{"formula": "ZnK2O2", "sg": "Ibam", "xc": "SevenNet-0 (machine-learned potential)", "cell volume (20 atoms) [Å³]": 350.4, "volume per atom [Å³]": 17.52}
{"formula": "Al2In3Sb5", "sg": "R3m", "xc": "PET-OMat-S (machine-learned potential)", "cell volume (hexagonal axes) [Å³]": 1017, "number of atoms in the cell": 30}
{"formula": "C6Cl4S4", "sg": "P21/c", "xc": "r2SCAN+rVV10", "cell volume (28 atoms) [Å³]": 549.6}
{"formula": "Hg3MgO4", "sg": "P3m1", "xc": "PBEsol", "cell volume (8 atoms) [Å³]": 126.0}
{"formula": "antiferroelectric KCN", "xc": "B3LYP", "cell volume [Å³]": 142.3, "number of formula units Z": 2}
{"formula": "AlAu2Ce", "sg": "Fm-3m", "xc": "PET-OMat-S (machine-learned potential)", "cell volume [Å³]": 337.5, "number of formula units Z": 4}
{"formula": "Sr13Nd3Al8Ta8O48", "sg": "I-4", "xc": "r2SCAN", "cell volume (Z = 2) [Å³]": 1886}
{"formula": "HfMoC", "sg": "P31m", "xc": "WC", "cell volume [Å³]": 124.4, "number of formula units Z": 3}